DFT results

r²SCAN+rVV10 predicts that CsAgCu2S2 [C2/m] has an electron density of states mass of 1.0 m_e, an effective density of conduction states at 300 K of 2.7e+19 per cm³, a distance to the next conduction band of 1.07 eV, a hole mass of 0.78 m_e, a hole density of states mass of 0.94 m_e and an effective density of valence states at 300 K of 2.3e+19 per cm³.
r²SCAN gives InRh$_{2}$Hf$_{2}$ [P4/mbm] a mean interband ε2 from 800 to 2500 nm of 41.